Computed values

SevenNet-0 (machine-learned potential) predicts that ordered Sc₀.₅In₀.₅N (Pmn2₁, no. 31) (2/2 SL) has an energy of formation of -0.8 eV per atom.

DFT-r2SCAN predicts that BaMg₂PtAg intermetallic (I4mm, no. 107) has an energy of formation of -0.5 eV per atom.